{"compound": "Cs3Ge2Br5Cl2", "space_group": "I4/mmm", "method": "HSE", "calculated band gap [eV]": 1.41}
{"compound": "URhGeO", "space_group": "P4/nmm", "method": "HSE", "calculated band gap [eV]": 0.00}
{"compound": "ZrHfSi", "space_group": "I4/mmm", "method": "SCAN", "calculated band gap [eV]": 0.00}
{"compound": "MgZn4SeTe4", "space_group": "Imm2", "system": "+2.4% uniaxial strain along [001], other dimensions held", "method": "TPSS", "calculated band gap [eV]": 1.36}
{"compound": "CrHfNbO6", "space_group": "P42nm", "method": "HSE", "calculated band gap [eV]": 3.68}
{"compound": "ZrTi2SSe5", "space_group": "Cm", "method": "optB86b-vdW", "calculated band gap [eV]": 0.00}
{"compound": "KW31", "space_group": "Fm-3m", "system": "no spin", "method": "r²SCAN", "calculated band gap [eV]": 0.00}
{"compound": "PdCo3GeSi3", "space_group": "R3", "method": "HSE", "calculated band gap [eV]": 0.00}
{"compound": "CeTi2O6", "space_group": "C2/c", "method": "HSE", "calculated band gap [eV]": 3.20, "measured": "CeTi2O6 (C2/m): band gap 2.7 eV"}
{"compound": "wurtzite AlN", "space_group": "P63mc", "system": "+4.5% shear strain between [1-100] and [11-20]", "method": "GLLB-SC", "calculated band gap [eV]": 6.53, "measured": "unstrained AlN (hexagonal, P63mc): band gap 6.3 eV"}
{"compound": "C15b CaMgNi4", "method": "MN12-SX", "calculated band gap [eV]": 0.00}
{"compound": "SrRh2Se4", "space_group": "P2/c", "method": "r²SCAN", "calculated band gap [eV]": 0.00}
{"compound": "Na3Cr2SbTe6", "space_group": "C2/m", "method": "HSE", "calculated band gap [eV]": 0.60}
{"compound": "Ca12Ga8Al3Si12AsN36", "space_group": "P1", "method": "HSE", "calculated band gap [eV]": 2.90}
{"compound": "AlYO3", "space_group": "R-3", "method": "r²SCAN", "calculated band gap [eV]": 5.36}
{"compound": "Na5Tm4Si4O16F", "space_group": "I-4", "method": "HSE", "remark": "4f levels left out", "calculated band gap [eV]": 6.77}
{"compound": "3R-MoS2", "space_group": "R3m", "method": "HSE", "calculated band gap [eV]": 1.42}
{"compound": "Na3Ag3Sb2", "space_group": "R-3m", "system": "+2% uniaxial strain along [0001], other dimensions held", "method": "HSE", "calculated band gap [eV]": 0.82}
{"compound": "Mg2ZnTe3", "space_group": "Cc", "method": "GW (G₀W₀@r2SCAN)", "calculated band gap [eV]": 3.53}
{"compound": "MoWCo6", "space_group": "Cmmm", "method": "PBEsol+DMFT", "calculated band gap [eV]": 0.00}
{"compound": "CaBi2F8", "space_group": "I4/mmm", "method": "HSE", "calculated band gap [eV]": 5.13}
{"compound": "GdYCu2O2Se2", "space_group": "P4mm", "method": "r²SCAN", "calculated band gap [eV]": 1.77}
{"compound": "Y3Ni2Si4", "space_group": "C2/m", "method": "r²SCAN", "calculated band gap [eV]": 0.00}
{"compound": "AlOF", "space_group": "Pnma", "method": "GW (G₀W₀@r2SCAN)", "calculated band gap [eV]": 9.56}